Computed values

Within DFT (r2SCAN), Ru3H (space group P63/mmc) is found to have a unit cell volume (8 atoms) of 85.28 Å³.
silver indium selenide (space group R-3m) was studied in DFT (r2SCAN), where its unit cell volume (hexagonal axes, Z = 3) equals 270.7 Å³ and its volume per atom equals 22.56 Å³.
Within optB88-vdW, Ba2AgSb (space group Fm-3m) is found to have a unit cell volume (16 atoms) of 591.1 Å³.
Au7Pd2 (space group P-31m) was studied in PET-OMat-S (machine-learned potential), where its unit cell volume (Z = 1) equals 155.7 Å³ and its volume per atom equals 17.30 Å³.
Ba3O2Se (space group P-3m1) was studied in DFT (r2SCAN), where its unit cell volume equals 153.4 Å³, its number of formula units Z equals 1 and its volume per atom equals 25.57 Å³.
PdPt2Si (space group C2/m) was studied in DFT (r2SCAN), where its unit cell volume (16 atoms) equals 235.5 Å³.
Zr5Ru4In (space group P4/mmm) was studied in HSEsol+SOC, where its unit cell volume (10 atoms) equals 176.9 Å³.
sphalerite zinc selenide was studied in DFT-PBEsol, where its unit cell volume (Z = 4) equals 179.2 Å³.